DFT results

[r2SCAN+U] CuF₆FeMg (P4₂nm, #102): Mg quadrupolar coupling magnitude = 6.06 MHz, highest-frequency Mg NQR line = 1.67 MHz, Vzz(Fe) = 13.8 ×10²¹ V/m², η of the EFG at Fe = 0.07
[DFT-r2SCAN] Cu₂La₂O₂SSe (P4mm, #99): O quadrupolar coupling magnitude = 0.499 MHz, highest-frequency O NQR line = 0.149 MHz, Vzz(Se) = 1.93 ×10²¹ V/m², η of the EFG at Se = 0.00, Vzz(S) = -2.50 ×10²¹ V/m², η of the EFG at S = 0.00
[DFT-r2SCAN] Ni3Zn2Ga (P-3m1): Ga quadrupolar coupling magnitude = 3.10 MHz, highest-frequency Ga NQR line = 1.55 MHz
[r2SCAN+U+rVV10] GeI₄Mn (C2/m, #12): Ge quadrupolar coupling magnitude = 1.58 MHz, highest-frequency Ge NQR line = 0.261 MHz
[DFT-r2SCAN] Ag₃Ca₂Sn₄Zn (P4̄m2, #115): Zn quadrupolar coupling magnitude = 5.43 MHz, highest-frequency Zn NQR line = 1.63 MHz
[DFT-r2SCAN] RbBe2PH2 (Cmcm): Be quadrupolar coupling magnitude = 0.336 MHz, highest-frequency Be NQR line = 0.174 MHz, Vzz(P) = 0.43 ×10²¹ V/m², η of the EFG at P = 0.91, Vzz(H) = -0.67 ×10²¹ V/m², η of the EFG at H = 0.43
[r2SCAN+rVV10] Cl₈K₂SnTi (P2/m, #10): Ti quadrupolar coupling magnitude = 3.28 MHz, highest-frequency Ti NQR line = 0.691 MHz, Vzz(Sn) = -15.0 ×10²¹ V/m², η of the EFG at Sn = 0.47
[DFT-r2SCAN] LiBeB14 (Imma): Be quadrupolar coupling magnitude = 0.825 MHz, highest-frequency Be NQR line = 0.468 MHz
[DFT-r2SCAN] GaIn₂Ru₂ (P4/mbm, #127): In quadrupolar coupling magnitude = 291 MHz, highest-frequency In NQR line = 44.4 MHz, Vzz(Ga) = 18.1 ×10²¹ V/m², η of the EFG at Ga = 0.00, Ga quadrupolar coupling magnitude = 74.7 MHz, highest-frequency Ga NQR line = 37.3 MHz
[DFT-r2SCAN] C₃Hf₂Zr₂ (C2/m, #12): Zr quadrupolar coupling magnitude = 34.8 MHz, highest-frequency Zr NQR line = 10.2 MHz
[DFT-r2SCAN] Al₃Nb₃NiSi₂ (P6̄2m, #189): Ni quadrupolar coupling magnitude = 2.10 MHz, highest-frequency Ni NQR line = 1.05 MHz, Vzz(Al) = -1.01 ×10²¹ V/m², η of the EFG at Al = 0.01, Al quadrupolar coupling magnitude = 3.59 MHz, highest-frequency Al NQR line = 1.08 MHz
[DFT-r2SCAN] AlGaLi₂Ni₂Ti₂ (P4̄m2, #115): Ni quadrupolar coupling magnitude = 1.80 MHz, highest-frequency Ni NQR line = 1.02 MHz, Vzz(Ga) = 0.34 ×10²¹ V/m², η of the EFG at Ga = 0.00, Ga quadrupolar coupling magnitude = 1.40 MHz, highest-frequency Ga NQR line = 0.701 MHz
[r2SCAN+U+rVV10] Br₄CrK₂ (P4/mmm, #123): Cr quadrupolar coupling magnitude = 5.91 MHz, highest-frequency Cr NQR line = 2.95 MHz, Vzz(Br) = 16.8 ×10²¹ V/m², η of the EFG at Br = 0.32, Br quadrupolar coupling magnitude = 125 MHz, highest-frequency Br NQR line = 63.7 MHz
[DFT-r2SCAN] B₄GdRu₄ (I4₁/acd, #142): Ru quadrupolar coupling magnitude = 63.0 MHz, highest-frequency Ru NQR line = 17.1 MHz, Vzz(B) = 0.41 ×10²¹ V/m², η of the EFG at B = 0.79, B quadrupolar coupling magnitude = 0.400 MHz, highest-frequency B NQR line = 0.220 MHz
[r2SCAN+rVV10] AsFr₂LiS₄ (Cmc2₁, #36): As quadrupolar coupling magnitude = 5.16 MHz, highest-frequency As NQR line = 2.62 MHz
[DFT-r2SCAN] Ge₃SY₅ (P6₃/mcm, #193): S quadrupolar coupling magnitude = 1.90 MHz, highest-frequency S NQR line = 0.950 MHz
[DFT-r2SCAN] HLaS₂ (P2₁/m, #11): H quadrupolar coupling magnitude = 0.154 MHz, highest-frequency H NQR line = 0.116 MHz
[DFT-r2SCAN] Ge₆ScV₆ (P6/mmm, #191): V quadrupolar coupling magnitude = 7.79 MHz, highest-frequency V NQR line = 1.57 MHz
[DFT-r2SCAN] SrLaGaO4 (I4mm): La quadrupolar coupling magnitude = 60.0 MHz, highest-frequency La NQR line = 12.9 MHz, Vzz(Ga) = 4.36 ×10²¹ V/m², η of the EFG at Ga = 0.00, Ga quadrupolar coupling magnitude = 18.0 MHz, highest-frequency Ga NQR line = 9.01 MHz
[DFT-r2SCAN] MgPdTe (Pnma, #62): Pd quadrupolar coupling magnitude = 63.4 MHz, highest-frequency Pd NQR line = 17.8 MHz, Vzz(Te) = 24.1 ×10²¹ V/m², η of the EFG at Te = 0.79
[r2SCAN+U] Br₈KNaNp₂ (P1̄, #2): Na quadrupolar coupling magnitude = 2.00 MHz, highest-frequency Na NQR line = 1.01 MHz
[DFT-r2SCAN] AgLaPdSi₂ (I4̄m2, #119): Pd quadrupolar coupling magnitude = 9.93 MHz, highest-frequency Pd NQR line = 2.98 MHz, Vzz(Ag) = -0.43 ×10²¹ V/m², η of the EFG at Ag = 0.00, Vzz(Si) = 1.04 ×10²¹ V/m², η of the EFG at Si = 0.18
[DFT-r2SCAN] CaPdSn4 (P21/m): Pd quadrupolar coupling magnitude = 16.5 MHz, highest-frequency Pd NQR line = 4.89 MHz
[r2SCAN+U] Cl₂CuF₂K₂ (Cmce, #64): Cu quadrupolar coupling magnitude = 82.5 MHz, highest-frequency Cu NQR line = 44.2 MHz, Vzz(Cl) = 10.5 ×10²¹ V/m², η of the EFG at Cl = 0.15, Cl quadrupolar coupling magnitude = 20.7 MHz, highest-frequency Cl NQR line = 10.4 MHz
[DFT-r2SCAN] Al₃Sb₃Y₁₀ (P6̄2m, #189): Sb quadrupolar coupling magnitude = 133 MHz, highest-frequency Sb NQR line = 39.3 MHz
[r2SCAN+rVV10] C22H27CoO6Ti (P1): Co quadrupolar coupling magnitude = 6.78 MHz, highest-frequency Co NQR line = 1.45 MHz
[r2SCAN+rVV10] AcCl₆Cs₂K (P2₁/c, #14): K quadrupolar coupling magnitude = 0.637 MHz, highest-frequency K NQR line = 0.327 MHz, Vzz(Ac) = 2.03 ×10²¹ V/m², η of the EFG at Ac = 0.79
[DFT-r2SCAN] RbLi2(OH)3 (P21/m): Li quadrupolar coupling magnitude = 0.116 MHz, highest-frequency Li NQR line = 0.067 MHz
[DFT-r2SCAN] AcBeF₆K (P2₁/m, #11): Be quadrupolar coupling magnitude = 0.049 MHz, highest-frequency Be NQR line = 0.028 MHz, Vzz(Ac) = -25.1 ×10²¹ V/m², η of the EFG at Ac = 0.21
[DFT-r2SCAN] BaCoNiP₂ (I4̄m2, #119): Co quadrupolar coupling magnitude = 34.7 MHz, highest-frequency Co NQR line = 7.43 MHz, Vzz(Ni) = -0.29 ×10²¹ V/m², η of the EFG at Ni = 0.31, Ni quadrupolar coupling magnitude = 1.12 MHz, highest-frequency Ni NQR line = 0.571 MHz
[DFT-r2SCAN] InNi₇Sb₂ (I4/mmm, #139): Sb quadrupolar coupling magnitude = 102 MHz, highest-frequency Sb NQR line = 30.7 MHz
[DFT-r2SCAN] AlAu₄Ga₂La (R3̄m, #166): Al quadrupolar coupling magnitude = 1.58 MHz, highest-frequency Al NQR line = 0.474 MHz